Simulation summary

- Cu2 Na1 Nb1 S4 (Ama2): r2SCAN+rVV10 ΔE_f -0.9 eV/atom
- clinobarylite (BaBe2Si2O7): DFT-r2SCAN D_calc 4.01 g/cm³, energy relative to competing phases -39 meV per atom, cohesive energy E_c 6.40 eV/atom; vs expt.: BaBe2Si2O7 (barylite, Pna21): density = 4.046 g/cm³